According to DFT (r2SCAN), TiV₂ (I4/mmm, no. 139) has a magnetic moment per formula unit of 0.00 μB.

According to DFT (r2SCAN), LaTaN₃ (P2₁/c, no. 14) has a net magnetic moment of 0.00 μB/formula unit.

At the TM level, MnIrSn (F-43m, no. 216) (remark: other calculations of this phase find no net moment) shows a magnetic moment of 3.55 μB/formula unit.

At the DFT (r2SCAN) level, LaCo₄Al (Cmmm, no. 65) shows a net magnetic moment of 0.00 μB per formula unit.

According to DFT (PBEsol), FePt (R-3m) has a net magnetic moment of 3.22 μB per formula unit.

According to DFT (r2SCAN), Fe₃Ru₃Al₄Si₆ (P-4n2, no. 118) has a total spin moment per formula unit of 0.00 μB.

At the DFT (r2SCAN) level, Ni₂Cr₂S₅ (C2/m, no. 12) shows a net magnetic moment of 0.00 μB per formula unit.

According to DFT (r2SCAN), Zr₂CoNi₆ (C2/m, no. 12) has a net magnetic moment of 2.27 μB per formula unit.

At the DFT (r2SCAN) level, PaRuGe (P2₁/m, no. 11) shows a magnetic moment of 0.00 μB/formula unit.

At the DFT (PBE) level, Ni₂PtGa₃ (Cmmm, no. 65) shows a net magnetic moment of 0.00 μB per formula unit.

According to r2SCAN+rVV10, Sc₂CSe (P6₃/mmc, no. 194) has a magnetic moment of 0.00 μB per formula unit.

At the WC level, BiRuV₂O₆ (R3, no. 146) (remark: not the ground state) shows a total magnetic moment per formula unit of 0.11 μB.